Simulation summary

formula & space group & case & method & remark & result \\
\hline
Ir$_{2}$Rh$_{9}$Cr & P4/mmm & - & r2SCAN + spin-orbit coupling & - & magnetocrystalline anisotropy constant 0.88 MJ/m³; magnetic anisotropy energy (MAE) 0.91 meV per magnetic atom; μ₀M_spin 0.10 T \\
Pb6SnO8 & Fm-3m & - & DFT (r2SCAN) & - & polycrystalline Poisson's ratio ν (Hill average) 0.306; longitudinal sound velocity v$_{l}$ (polycrystalline) 4.093 km/s; polycrystalline transverse sound velocity 2.163 km/s; θ$_{D}$ from elastic constants 274.2 K \\
GaPtPd & Pnma & - & DFT (r2SCAN) & - & imaginary dielectric function ε$_{2}$ (interband only) at 3 eV 12; imaginary dielectric function ε$_{2}$ (interband only) at 5 eV 6.6 \\
ordered Hg$_{0.5}$Zn$_{0.5}$Te & Cm & - & HSE06 + spin-orbit coupling & - & intrinsic Seebeck coefficient at 600 K -441 uV/K; intrinsic Seebeck coefficient at 900 K -291 uV/K \\
GaZn$_{3}$Ba$_{2}$ & Fmmm & - & DFT (r2SCAN) & - & compression modulus 33 GPa \\
Zr4Zn3 & I4/mmm & - & DFT (r2SCAN) & - & mean imaginary part of the interband dielectric function from 800 to 2500 nm 39 \\
RhCuCa$_{3}$O$_{6}$ & C2/c & - & DFT (r2SCAN) & - & Ca-projected mean phonon frequency 207 cm-1; Cu-projected mean phonon frequency 211 cm-1; Rh-projected mean phonon frequency 268 cm-1; O-projected mean phonon frequency 396 cm-1 \\
GaScIn2N4 & Cm & +1% biaxial strain in the (100) plane & MS-B86bl & - & calculated electronic band gap 1.11 eV \\
SrAgC$_{2}$O$_{6}$ & C2/c & - & DFT (r2SCAN) & - & Néel point 75 K; mean-field ordering temperature 133 K; Weiss temperature θ$_{W}$ -164 K; magnon energy bandwidth 77 meV; highest magnon speed 36 km/s; minimum magnon velocity v$_{min}$ 21 km/s \\
Be$_{2}$Ti$_{2}$C$_{3}$ & R$\bar{3}$m & - & DFT (r2SCAN) & - & E$_{form}$ -0.67 eV per atom \\
SnRh$_{3}$ & I4/mmm & under biaxial strain of -3% in the (100) plane, other dimensions fixed & DFT (PBEsol) & - & DOS near E$_{F}$ (about ±0.2 eV) 1.220 states/eV per atom; average Fermi velocity 2.161 10⁵ m/s; elastic strain energy 47.63 meV atom⁻¹; average in-plane stress (tensile positive) -18.63 GPa \\
AgPd3Te6 & R3 & - & r2SCAN+rVV10 & - & Te 5p orbital occupancy per atom 4.2; mean energy of the filled tellurium 5p states measured from the Fermi level -3.29 eV \\
C$_{14}$H$_{8}$N$_{4}$S$_{6}$ & P$\bar{1}$ & - & r2SCAN+rVV10 & - & E$_{form}$ 0.22 eV per atom \\
diamond cubic Si & Fd$\bar{3}$m & complex formed by boron at a substitutional site and carbon at a substitutional site (B$_{\mathrm{Si}}$–C$_{\mathrm{Si}}$) & hybrid DFT (HSE06) & shallow levels aren't counted & energetically favoured charge state throughout the gap -1 e \\
PdCd$_{2}$K$_{3}$F$_{9}$ & P$\bar{3}$m1 & - & DFT (r2SCAN) & - & ⟨V$_{Bader}$⟩(K) 21.0 Å3; ⟨V$_{Bader}$⟩(Cd) 13.6 Å3; ⟨V$_{Bader}$⟩(Pd) 14.3 Å3; ⟨V$_{Bader}$⟩(F) 15.9 Å3 \\
Ca5Zr3F22 & P21212 & - & r2SCAN with the gap of HSE06, with independent particles & - & k (film, λ = 365 nm) 0.00; film refractive index at 365 nm 1.57 \\
film of tetragonal Hf$_{3}$Te$_{2}$(001) on trigonal Ag$_{2}$BaS$_{2}$(0001) & - & - & r2SCAN+rVV10 & - & shortest interatomic distance across the interface 2.90 Å; interface dipole barrier -0.51 eV \\
Zn0.5Ni0.5Cr2O4 & Fd-3m & random alloy & hybrid DFT (HSE06) & - & calculated electronic band gap 3.81 eV \\
(010)-oriented Y$_{2}$Se$_{2}$S surface & Immm & outermost layer Y$_{2}$Se$_{2}$S, subsurface Y$_{2}$Se$_{2}$S, from the bulk band edges & hybrid DFT (HSE06) & - & surface ionization potential (IP) 5.79 eV \\
amorphous Co35Fe30P23Si12 & - & - & DFT (r2SCAN) & a learned potential made the glass & density 7.00 g/cm^3 \\
Au$_{9}$Pd$_{2}$Ca$_{3}$ & Immm & - & DFT (r2SCAN) & - & PDOS(E$_{F}$) of calcium 3d orbitals per eV per atom of Ca 0.24; PDOS(E$_{F}$) of palladium 4d orbitals per eV per atom of Pd 0.27; PDOS(E$_{F}$) of gold 5d orbitals per eV per atom of Au 0.084 \\
Te$_{2}$SO$_{7}$ & Pmn2$_{1}$ & - & DFT (r2SCAN) & - & powder SHG coefficient 5.26 pm/V; largest second-harmonic generation d coefficient for all-parallel polarisations 9.07 pm/V; Miller's delta 0.176 pm/V \\
MoSeS & P$\bar{6}$m2 & - & HSE06 + spin-orbit coupling & - & undoped conductivity σ divided by scattering time τ at 600 K 0.00087 ×10¹⁸ per Ω m s; undoped conductivity σ divided by scattering time τ at 900 K 0.031 ×10¹⁸ per Ω m s \\
CdSiP$_{2}$ & I$\bar{4}$2d & - & RPBE & - & elastic constant C$_{33}$ 93.7 GPa; elastic constant C$_{44}$ 51.6 GPa; elastic constant C$_{66}$ 47.4 GPa \\
Ni$_{3}$Sr$_{6}$NaO$_{12}$ & R32 & - & DFT (r2SCAN) & the magnetic order is undecided & maximum local magnetic moment 1.89 Bohr magnetons; magnetisation μ$_{0M}$ 0.12 T; ferromagnetic stabilization energy relative to the lowest competing magnetic order -1 meV per magnetic atom \\
Ag$_{2}$BaSiTe$_{2}$Se$_{2}$ & C2 & - & r2SCAN+rVV10 & - & pressure coefficient of the band gap dE_g/dP -43.7 meV/GPa; calculated band-gap deformation potential dE_g/d ln V 1.29 eV; calculated change in the smallest direct energy gap per unit volumetric strain 1.29 eV; bulk modulus of elasticity 29.4 GPa \\
TiSSe & P$\bar{3}$m1 & - & DFT (LDA) & - & calculated electronic band gap 0.00 eV \\
C$_{8}$H$_{12}$CuN$_{18}$O$_{6}$ & P$\bar{1}$ & - & r2SCAN+rVV10 & - & closest N–H contact distance 1.02 Å; closest C–H contact distance 1.09 Å; closest O–N contact distance 1.24 Å; shortest N–N distance 1.28 Å; closest C–N contact distance 1.32 Å; closest Cu–N contact distance 1.95 Å \\
BaZn$_{3}$V$_{2}$O$_{10}$H$_{2}$ & R$\bar{3}$m & vacant oxygen site (Va$_{\mathrm{O}}$), Wyckoff site 18h, x = 0.16, y = 0.84, z = 0.56 & hybrid DFT (HSE06) & By its imaginary polar vibration the perfect crystal would distort at 0 K, and these numbers are for the undistorted form & (2+/1+) defect level above the top of the valence band 3.00 eV; (2+/1+) defect level below the bottom of the conduction band 1.66 eV \\
Ag2PbPuCl8 & P-1 & - & r2SCAN+U & - & volume 28.4 Å³ per atom \\
Sr2Bi2O2Se3 & C2/m & at 300 K & DFT (r2SCAN) & - & median free path of the heat carriers 8.6 nm; median group velocity of heat-carrying phonons 1.6 km/s; thermal-conductivity-weighted median phonon lifetime 5.6 ps \\
NbSe$_{2}$H & R3m & - & r2SCAN+D3(BJ) & - & maximum zone-centre vibrational frequency of the computational cell 1270 cm-1 \\